Computed values

At the DFT-r2SCAN level, trigonal KBaScWO6 (space group P3m1, no. 156) shows a cell volume V of 418.5 Å³ and a number of formula units Z of 3.

At the DFT-HSE06 level, trigonal Cd2TaNbO6 (space group P3, no. 143) shows a unit-cell volume of 179.7 Å³, a number of formula units Z of 1 and a volume per atom of 17.97 Å³.